We ran vdW-DF2 on Ni6CoSi7 [P4/mmm] ((100) plane strained biaxially by -1.5%) and found that its electronic DOS in a window of about ±0.4 eV centered on the Fermi energy is 0.368 states/eV per atom.

We ran r2SCAN with HSE06 band edges on Co on Zn's site in petedunnite (CaZnSi2O6) [C2/c] (remark: further charges may be stable) and found that its free-to-bound emission linewidth at 300 K (hole capture in charge state -1) is 0.73 eV.

We ran r2SCAN with HSE06 band edges on a H interstitial defect (H_{i}) in BiZnO3 [R3] (in equilibrium with the host's decomposition products) (remark: further charges may be stable) and found that its formation energy ΔEf with the Fermi level at the center of the bandgap is 0.45 eV.

We ran r2SCAN+rVV10 on orthorhombic antiperovskite Sr3SiO(010) on a triclinic HfZrO4(001) [baddeleyite (001)] substrate and found that its work per unit area to separate the interface into two free surfaces is 1.66 J/m^2, its d_min (film–substrate) is 1.93 Å and its interfacial dipole energy is -0.997 eV.

We ran r2SCAN+rVV10 on gallium bismuthide [C2/m] and found that its EFG tensor eigenvalue Vzz for Ga is -2.40 ×10²¹ V/m², its EFG asymmetry parameter η at the Ga site is 0.02, its absolute value of eQV_zz/h at the gallium nucleus is 9.94 MHz, its highest nuclear quadrupole resonance frequency of gallium is 4.97 MHz, its EFG tensor eigenvalue Vzz for Bi is 15.4 ×10²¹ V/m² and its EFG asymmetry parameter η at the Bi site is 0.76.

We ran DFT-r2SCAN on Na4Ca2SiP4 [Cc] and found that its energy separation ΔE to the next valence band is 0.00 eV.

When Ca5AgSn4 [P4/mmm] is calculated with DFT-r2SCAN, the DOS at EF with SOC is 0.35 per eV per atom.

We ran DFT-r2SCAN on Ca2CdP2 [Cmc2_1] and found that its bulk/shear modulus ratio is 1.56, its speed of sound (longitudinal) is 5.26 km/s, its S-wave velocity VS is 3.10 km/s, its mean acoustic wave velocity is 3.43 km/s, its Debye temperature θD is 355 K and its amorphous limit of the lattice thermal conductivity is 0.77 W/(m K).

We ran r2SCAN + spin-orbit coupling on La3CrIn3Ge2 [P-62m] and found that its anisotropy constant K is 0.18 MJ/m³ and its magneto-crystalline anisotropy energy E_MCA is 0.25 meV per magnetic atom.

When Na2CeUCl8 [P2/m] is calculated with r2SCAN+U, the average Na Bader charge is 0.89 e, the average Ce Bader charge is 2.12 e, the average U Bader charge is 2.15 e and the average Cl Bader charge is -0.76 e.

When Mg2Pd6B [P4/mmm] is calculated with DFT-r2SCAN, the absolute value of eQV_zz/h at the boron nucleus is 0.312 MHz and the highest nuclear quadrupole resonance frequency of boron is 0.156 MHz.

We ran DFT-r2SCAN on CaAgAu2 [P4/mmm] and found that its 450 nm reflectance is 49 %, its 550 nm reflectance is 67 %, its 633 nm reflectance is 70 % and its 650 nm reflectance is 70 %.

When the W(110)/MoO2(100) (tugarinovite type) interface is calculated with r2SCAN+rVV10 (remark: this method failed its lab check), the reversible work per unit area to separate the interface into two free surfaces is 2.66 J/m^2, the work of adhesion Wad (at most 2γ_metal) is 2.66 J/m^2 and the angle of contact is 109 deg.

When beta-rubidium silanide is calculated with DFT-r2SCAN, the elastic tensor component C44 is 5.2 GPa, the elastic tensor component C55 is 5.8 GPa, the elastic tensor component C66 is 12.0 GPa, the elastic tensor component C15 is -0.2 GPa, the elastic tensor component C25 is 0.6 GPa and the elastic tensor component C35 is 1.3 GPa.

When BaFeF4 [Cmc2_1] is calculated with DFT-PBE (remark: of the electrons alone, at long wavelengths), the optical index n is 1.66 and the n_max − n_min is 0.0861.

We ran r2SCAN + spin-orbit coupling on positive charge carriers (holes) in GaSi3C3N [Pm] and found that its highest power factor normalised by the relaxation time at 300 K with a Seebeck coefficient of magnitude no less than 100 microvolts per K is 5.7 ×10¹⁰ W/(m K² s).

When C10H8Br2Cl2CuN2 [P2_1/c] is calculated with r2SCAN+rVV10, the EFG tensor eigenvalue Vzz for N is -5.53 ×10²¹ V/m², the EFG asymmetry parameter η at the N site is 0.14, the absolute value of eQV_zz/h at the nitrogen nucleus is 2.73 MHz, the highest nuclear quadrupole resonance frequency of nitrogen is 2.14 MHz, the EFG tensor eigenvalue Vzz for Cu is -8.83 ×10²¹ V/m² and the EFG asymmetry parameter η at the Cu site is 0.06.

We ran DFT-r2SCAN on ZnAlF6 [R-3] and found that its absorptive part of the interband relative permittivity at 3 eV is 0.35 and its absorptive part of the interband relative permittivity at 5 eV is 0.02.

We ran DFT-r2SCAN on uranium sesquinitride [P-3m1] and found that its ρλ product along the least favorable axis is 60.5 ×10⁻¹⁶ Ω m² and its degree of transport spin polarisation is 100 %.

We ran HSE06 + spin-orbit coupling on electron transport in Ba2TiS4 [Pnma] and found that its Seebeck coefficient at 600 K and a carrier concentration of 1e+18 cm⁻³ is -563 μV K⁻¹, its Seebeck coefficient at 600 K and a carrier concentration of 1e+19 cm⁻³ is -366 μV K⁻¹, its Seebeck coefficient at 600 K and a carrier concentration of 1e+20 cm⁻³ is -186 μV K⁻¹ and its Seebeck coefficient at 600 K and a carrier concentration of 1e+21 cm⁻³ is -80 μV K⁻¹.

We ran DFT-r2SCAN on Hf3CuO [Cmcm] and found that its N_5d(EF) of Hf in states/(eV·Hf atom) is 0.99, its N_3d(EF) of Cu in states/(eV·Cu atom) is 0.23 and its N_2p(EF) of O in states/(eV·O atom) is 0.046.

We ran r2SCAN+U on Tutton salt Rb2Ni(SeO4)2·6H2O and found that its elastic tensor component C44 is 9.3 GPa, its elastic tensor component C55 is 14.8 GPa, its elastic tensor component C66 is 5.9 GPa, its elastic tensor component C15 is -5.4 GPa, its elastic tensor component C25 is 1.3 GPa and its elastic tensor component C35 is -1.7 GPa.

We ran DFT-r2SCAN on L12 Ni3Ge and found that its a is 3.533 Å, its volumetric mass density is 9.368 g/cm3 and its ⟨dNN⟩ is 2.498 Å. Measurements on it find a = 3.556 Å (Cu3Au type).

When Ba2Ti2Fe2As4O [I4/mmm] is calculated with DFT-r2SCAN, the magnetic moment is 0.11 Bohr magnetons per atom.

When Nb3GaN [Cmcm] is calculated with DFT-r2SCAN, the real permittivity ε′ at 633 nm is 2.5 and the imaginary part of the dielectric function at 633 nm is 26.

We ran DFT-HSE06 on Cs2Na2TiTe4 [C222] and found that its calculated direct gap Eg^dir is 2.12 eV, its bandgap calculated with spin–orbit coupling (SOC) is 2.03 eV and its calculated direct gap Eg,dir with spin-orbit coupling included is 2.09 eV.

We ran r2SCAN+rVV10 on CsMoO2Cl3 [Imma] and found that its electron effective mass m* is 2.90 m₀.

When EuMgPb [Pnma] is calculated with DFT-r2SCAN, the μ_0M_s is 0.94 T and the spin polarization of the density of states at the Fermi level is 86 %.

We ran DFT-HSE06 on C11H12OS2 [P-1] and found that its calculated band gap is 2.93 eV.

When wurtzite CdSe [P63mc] is calculated with r2SCAN's bands fitted to HSE06's (with spin-orbit coupling), the input bandgap (HSE06+SOC) is 1.45 eV.

We ran MACE-MPA-0 (machine-learned potential) on CaPdSn [P2_1/c] and found that its G_VRH is 18.43 GPa, its polycrystalline Young's modulus (Hill) is 49.12 GPa, its Poisson's ratio (Hill) is 0.333, its longitudinal wave velocity of the polycrystalline aggregate is 3.482 km/s, its transverse sound velocity vt of the polycrystalline aggregate is 1.743 km/s and its Debye temperature from elastic constants is 201.2 K.

When MgNiRh2 [P4/mmm] is calculated with DFT-r2SCAN, the d ln μ/d ln V of the magnetic moment μ is 1.51 and the bulk modulus is 174 GPa.